DFT results

When YMoRu intermetallic (space group Imma, no. 74) is calculated with r2SCAN, the principal component of the electric field gradient at the yttrium site is 3.46 ×10²¹ V/m², the EFG asymmetry (Y) is 0.82, the principal component of the electric field gradient at the molybdenum site is 4.55 ×10²¹ V/m², the EFG asymmetry (Mo) is 0.67, the unsigned quadrupole coupling constant (QCC) of Mo is 2.42 MHz and the highest NQR transition frequency for Mo is 0.676 MHz.

When V₃Cr₂Ga₂ intermetallic (space group C2/m, no. 12) is calculated with r2SCAN, the principal component of the electric field gradient at the chromium site is -1.81 ×10²¹ V/m², the EFG asymmetry (Cr) is 0.46, the unsigned quadrupole coupling constant (QCC) of Cr is 6.57 MHz, the highest NQR transition frequency for Cr is 3.40 MHz, the principal component of the electric field gradient at the gallium site is -3.69 ×10²¹ V/m² and the EFG asymmetry (Ga) is 0.64.

When C₁₃H₁₃N₃OS (space group P2₁, no. 4) is calculated with r²SCAN+rVV10, the principal component of the electric field gradient at the oxygen site is 13.4 ×10²¹ V/m², the EFG asymmetry (O) is 0.55, the unsigned quadrupole coupling constant (QCC) of O is 8.27 MHz, the highest NQR transition frequency for O is 2.36 MHz, the principal component of the electric field gradient at the sulfur site is 21.3 ×10²¹ V/m² and the EFG asymmetry (S) is 0.75.

When KTlUI6 (space group P-31c) is calculated with r²SCAN+U, the principal component of the electric field gradient at the iodine site is 14.5 ×10²¹ V/m², the EFG asymmetry (I) is 0.76, the unsigned quadrupole coupling constant (QCC) of I is 241 MHz and the highest NQR transition frequency for I is 66.3 MHz.

We ran r2SCAN on the zirconium ruthenium antimonide Zr₅RuSb₃ (space group P6₃/mcm, no. 193) and found that its principal component of the electric field gradient at the ruthenium site is -14.6 ×10²¹ V/m², its EFG asymmetry (Ru) is 0.00, its unsigned quadrupole coupling constant (QCC) of Ru is 162 MHz, its highest NQR transition frequency for Ru is 48.6 MHz, its principal component of the electric field gradient at the antimony site is 6.65 ×10²¹ V/m² and its EFG asymmetry (Sb) is 0.78.

We ran r2SCAN on the palladium silver antimonide Pd₈AgSb₂ (space group Immm, no. 71) and found that its principal component of the electric field gradient at the silver site is 0.88 ×10²¹ V/m², its EFG asymmetry (Ag) is 0.39, its principal component of the electric field gradient at the antimony site is 2.17 ×10²¹ V/m², its EFG asymmetry (Sb) is 0.79, its unsigned quadrupole coupling constant (QCC) of Sb is 28.5 MHz and its highest NQR transition frequency for Sb is 7.80 MHz.

We ran r2SCAN on the zirconium titanium nitride ZrTi₄N (space group C2/c, no. 15) and found that its principal component of the electric field gradient at the zirconium site is 5.14 ×10²¹ V/m², its EFG asymmetry (Zr) is 0.24, its unsigned quadrupole coupling constant (QCC) of Zr is 21.9 MHz, its highest NQR transition frequency for Zr is 6.49 MHz, its principal component of the electric field gradient at the nitrogen site is -0.34 ×10²¹ V/m² and its EFG asymmetry (N) is 0.49.

When Y₂RhAu₃Al₄ intermetallic (space group P4̄m2, no. 115) is calculated with r2SCAN, the principal component of the electric field gradient at the yttrium site is 3.32 ×10²¹ V/m², the EFG asymmetry (Y) is 0.39, the principal component of the electric field gradient at the rhodium site is -4.50 ×10²¹ V/m² and the EFG asymmetry (Rh) is 0.00.

When Sr2Ag6ZnIn (space group C2/m) is calculated with r2SCAN, the principal component of the electric field gradient at the strontium site is 1.46 ×10²¹ V/m², the EFG asymmetry (Sr) is 1, the unsigned quadrupole coupling constant (QCC) of Sr is 10.8 MHz, the highest NQR transition frequency for Sr is 1.64 MHz, the principal component of the electric field gradient at the zinc site is -5.77 ×10²¹ V/m² and the EFG asymmetry (Zn) is 0.34.

We ran r2SCAN on Y₂PdZn₃Al₄ intermetallic (space group P4̄m2, no. 115) and found that its principal component of the electric field gradient at the yttrium site is 3.09 ×10²¹ V/m², its EFG asymmetry (Y) is 0.37, its principal component of the electric field gradient at the palladium site is -4.13 ×10²¹ V/m², its EFG asymmetry (Pd) is 0.00, its unsigned quadrupole coupling constant (QCC) of Pd is 65.9 MHz and its highest NQR transition frequency for Pd is 19.8 MHz.

We ran r2SCAN on Ca2BiF (space group P4/nmm) and found that its principal component of the electric field gradient at the bismuth site is -6.48 ×10²¹ V/m², its EFG asymmetry (Bi) is 0.00, its unsigned quadrupole coupling constant (QCC) of Bi is 66.1 MHz, its highest NQR transition frequency for Bi is 11.0 MHz, its principal component of the electric field gradient at the fluorine site is -3.06 ×10²¹ V/m² and its EFG asymmetry (F) is 0.00.

When the potassium mercury gold bromide KHg₂AuBr₈ (space group P1̄, no. 2) is calculated with r²SCAN+rVV10, the principal component of the electric field gradient at the potassium site is -2.52 ×10²¹ V/m², the EFG asymmetry (K) is 0.24, the unsigned quadrupole coupling constant (QCC) of K is 3.68 MHz and the highest NQR transition frequency for K is 1.86 MHz.